Pd2Cr (Fmmm)
functional: DFT (PBEsol)
total spin moment per formula unit: 0.00 μB

MgGeO4H2 (P21/c)
functional: r2SCAN+rVV10
total spin moment per formula unit: 0.00 μB

VWS2Se2 (P3m1)
functional: DFT (PBE)
remark: another spin order may be lower
total spin moment per formula unit: 0.83 μB

Sr3ThFe4Sn12 (Pm-3n)
functional: r2SCAN meta-GGA
total spin moment per formula unit: 0.00 μB

TaSnLaO6 (P21/m)
functional: r2SCAN+rVV10
total spin moment per formula unit: 0.00 μB

LaAlS3 (Pnma)
functional: r2SCAN+rVV10
total spin moment per formula unit: 0.00 μB

KNb3O8 (Cmcm)
functional: HSE06 hybrid DFT
total spin moment per formula unit: 0.00 μB

NiMnP (P4/nmm)
functional: HSE06 hybrid DFT
remark: other calculations of this phase find no net moment
total spin moment per formula unit: 4.02 μB

ZnPtTe4 (P2/m)
functional: r2SCAN+D4
total spin moment per formula unit: 0.00 μB

CeSeF (P63/mmc)
functional: DFT (PBEsol)
remark: another spin order may be lower
total spin moment per formula unit: 0.99 μB

cubic TiF3
functional: r2SCAN meta-GGA
total spin moment per formula unit: 1.0 μB

Al3Pt2V (P-3m1)
functional: r2SCAN meta-GGA
remark: the magnetic order is undecided
total spin moment per formula unit: 0.09 μB

Sr6LaMnB6O18 (P-1)
functional: r2SCAN+U
remark: the magnetic order is undecided
total spin moment per formula unit: 4.00 μB

ZnAg2La3 (P4/mmm)
functional: r2SCAN meta-GGA
total spin moment per formula unit: 0.00 μB

Ti3C2O2 (R-3m)
functional: r2SCAN meta-GGA
total spin moment per formula unit: 0.00 μB

Mn3Cs8F16 (P4/mmm)
functional: r2SCAN+U
remark: the magnetic order is undecided
total spin moment per formula unit: 13.00 μB